1. TaTiSi3C5 (Cm): GGA-PBEsol formation enthalpy -0.03 eV atom⁻¹
2. RbBa4Sb3O (I4/mcm), free holes: r2SCAN + SOC (remark: The undoped crystal's own electrons and holes change the coefficient by 10 μV/K or more up to 10¹⁸ per cm³ at 900 K, and the second set's often at heavier doping and lower temperature too. Those values hang on the gap, and on giving electrons and holes the same relaxation time. r2SCAN usually makes a gap too narrow. HSE06 gives these bands a gap of 1.51 eV) highest power factor normalised by the relaxation time at 300 K 8.7 ×10¹⁰ W/(m K² s), highest power factor normalised by the relaxation time at 600 K 16 ×10¹⁰ W/(m K² s), highest power factor normalised by the relaxation time at 900 K 17 ×10¹⁰ W/(m K² s)
3. ZrHI3 (Ima2): r2SCAN+rVV10 electron m* (∥ c) 0.96 m_e, a-axis electron effective mass 3.7 m_e, electron effective mass along b 5.7 m_e
4. Ba5V2O4S8 (Cmce): r2SCAN shifted to the HSE06 gap computed blueshift of the absorption onset from the bandgap 0.16 eV, direct-transition absorption onset at α = 10 × 10⁴ cm⁻¹ 2.87 eV, absorption coefficient at 589 nm from direct transitions 0.00 per μm, photovoltaic efficiency limit of a 0.5 μm film from direct optical transitions 15.5 %
5. Ba3Al2Ge2(001) (Immm): r²SCAN WF 1.67 eV
6. cubic Y2O3 (Ia-3), Ge on Y's site next to a vacancy of Y: HSE06 (remark: Ge_Y–v_Y(-4) may not be converged; shallow levels aren't counted) lowest charge at which the defect is stable -4 e
7. SrGa2B2O7 (Cmcm), at 300 K: r²SCAN cutoff frequency for 90% of the phonon heat transport 272 1/cm
8. Zn3GaB6PO12 (R3m), electrons: r2SCAN + SOC Seebeck coefficient at 600 K and a carrier concentration of 1e+18 cm⁻³ -521 uV/K, Seebeck coefficient at 600 K and a carrier concentration of 1e+19 cm⁻³ -325 uV/K, Seebeck coefficient at 600 K and a carrier concentration of 1e+20 cm⁻³ -149 uV/K, Seebeck coefficient at 600 K and a carrier concentration of 1e+21 cm⁻³ -66 uV/K
9. Al2InP3 (P6322): SCAN DOS near EF (about ±0.4 eV) 0.283 states/eV per atom
10. YCuSi (P63/mmc): r²SCAN DOS near EF (about ±0.4 eV) 0.413 states/eV per atom
11. HfPdPtAu (I-4m2): r²SCAN electron-phonon interaction constant λel-ph 0.16, percentage of the electron-phonon coupling constant λ from the three lowest branches 32 %, SC transition temperature (Tc) 0.00 K, Tc^aniso 0.00 K, γ (with electron-phonon mass enhancement) 3.0 mJ/(K² mol of formula units), spin-summed Fermi-level DOS 0.28 per eV per atom
12. full-Heusler TiFe2Ge (Fm-3m), on the lattice of TiFe2Si: r²SCAN lowest zone-center optical phonon frequency (negative if imaginary) 270.4 1/cm
13. MnFeSe2 (P-4m2): r2SCAN+rVV10 shifted to the HSE06 gap computed blueshift of the absorption onset from the bandgap 0.03 eV, direct-transition absorption onset at α = 10 × 10⁴ cm⁻¹ 2.42 eV, absorption coefficient at 589 nm from direct transitions 3.2 per μm, photovoltaic efficiency limit of a 0.5 μm film from direct optical transitions 22.6 %
14. Rb2GeTe3O12 (R-3m): r²SCAN m* of holes parallel to the (001) plane 4.1 m_e, hole effective mass along [001] 2.2 m_e
15. Sc2Pt on AlGaAs2(001): r²SCAN interfacial energy -0.25 J/m^2
16. Hf2NbSn (P4/mmm): r²SCAN cell volume per atom 20.4 Å^3/atom
17. La6In5Al (Immm): r²SCAN principal component of the electric field gradient at the aluminum site 0.19 ×10²¹ V/m², quadrupole asymmetry parameter for aluminum 0.50, absolute value of eQV_zz/h at the aluminum nucleus 0.668 MHz, highest zero-field quadrupole resonance frequency of the Al nuclei 0.192 MHz
18. MgPd2Ag6 (C2/m): r²SCAN 4d-projected electron count per Pd site in the occupied bands 9.6, EF-referenced center of mass of the occupied Pd 4d partial DOS -2.38 eV, 4d-projected electron count per Ag site in the occupied bands 9.9, EF-referenced center of mass of the occupied Ag 4d partial DOS -4.81 eV
19. Mn2Se3S (P-3m1): r2SCAN+rVV10 bulk modulus K 36 GPa
20. Ag6N2O6SeS (R3): LDA (remark: doubtful) average electronic part of the relative permittivity 5.549, long-wavelength index of refraction (isotropic average) 2.356
21. Mg30CoAlO32 (P4/mmm): PBEsol+DMFT at 600 K, paramagnetic largest equal-time local moment along one axis in DMFT 1.98 μB, largest long-lived local moment of the paramagnet along a single axis from dynamical mean-field theory 1.95 μB, PM-phase electronic gap within DMFT 3.8 eV
22. Sr2CoSi2O7 (P-421m), at 300 K: r2SCAN+U size of cubic forces relative to harmonic forces in per cent for classical thermal motion 14, four-phonon percentage of the total scattering rate of heat-carrying phonons 11, percentage contribution of tunneling to thermal conductivity 18
23. La5Ag4Au (P4/mmm): r²SCAN intraband plasma frequency 4.79 eV, Fermi velocity vF (rms) 5.78 ×10⁵ m/s, ρ0λ product 13.0 ×10⁻¹⁶ Ω m², ħω_p,min 4.42 eV, max. plasma freq. 4.97 eV, best-axis ρλ 12.1 ×10⁻¹⁶ Ω m²
24. H2Si3CO5 (Fmm2): r2SCAN+rVV10 bulk modulus K 26 GPa
25. LaY7O12 (C2/c), at 600 K: r²SCAN median mean free path Λ of thermal energy carriers 45 nm, v_median of heat-carrying phonons 3.2 km s⁻¹, median relaxation time of heat-carrying phonons 13 ps
26. Fe2Pd6Au (Fmmm), H_i^{0} center, 27-atom cell: BLYP DOS near EF (about ±0.4 eV) 0.769 states/eV per atom, spin polarization near EF -52.32 %, cell spin magnetic moment 24.34 μB, largest atomic spin magnetic moment 3.236 μB
27. BaIr2O5 (C2/m): r²SCAN formation enthalpy -1.50 eV atom⁻¹
28. PbO (lead(II) oxide) (Cmcm): r2SCAN+rVV10 computed Eg (1L) 2.75 eV, computed smallest direct gap of the isolated layer 2.81 eV, computed monolayer bandgap with SOC 2.58 eV
29. Ag3Bi3SnS8 (R-3m): r²SCAN root-mean-square displacement of Ag along one axis at 298 K 0.152 Å, root-mean-square displacement of Bi along one axis at 298 K 0.115 Å, root-mean-square displacement of Sn along one axis at 298 K 0.102 Å, root-mean-square displacement of S along one axis at 298 K 0.128 Å
30. 2H delafossite AuAlO2: r²SCAN minimum aluminum–oxygen bond distance d_min 1.92 Å, minimum gold–oxygen bond distance d_min 2.11 Å
31. Ba2MnSe3 (Pnma): HSE06 computed electronic band gap 2.53 eV
32. Mg2IrO4 (Imma): r²SCAN bulk modulus K 159 GPa